Computed values

Formula & Symmetry & Theory & Remark & Magnetic moment per formula unit [μB] \\
\hline
rhombohedral VHf$_2$S$_6$ & R-3, rhombohedral & HSE06+D3(BJ) & another spin order may be lower & 1.00 \\
monoclinic WMnCdI$_7$ & C2, monoclinic & r2SCAN+U+rVV10 & - & 0.00 \\
tetragonal CaSr & P4/nmm, tetragonal & r2SCAN meta-GGA & - & 0.3 \\
monoclinic Ga$_2$In$_4$Sr$_3$As$_6$ & C2/m, monoclinic & r2SCAN meta-GGA & - & 0.00 \\
orthorhombic Ho$_2$Ba$_3$O$_6$ & Cmcm, orthorhombic & HSE06 hybrid DFT & 4f moments left out & 0.00 \\
monoclinic CrCuBaS$_3$ & P2$_1$/m, monoclinic & r2SCAN meta-GGA & - & 0.00 \\
rhombohedral InHf & R-3m, rhombohedral & r2SCAN meta-GGA & - & 0.00 \\
trigonal Er$_2$O$_2$S & P-3m1, trigonal & HSE06 hybrid DFT & 4f moments left out & 0.00 \\
monoclinic TcFr$_2$F$_7$ & C2/c, monoclinic & r2SCAN meta-GGA & - & 0.00 \\
cubic PdPtCo$_6$ & Fm-3m, cubic & v2-sregTM & - & 11.32 \\
orthorhombic In$_2$Zr$_9$Hf & Pmmm, orthorhombic & r2SCAN meta-GGA & - & 0.00 \\
monoclinic Li$_2$CO$_3$ & Cm, monoclinic & r2SCAN0 & - & 0.00 \\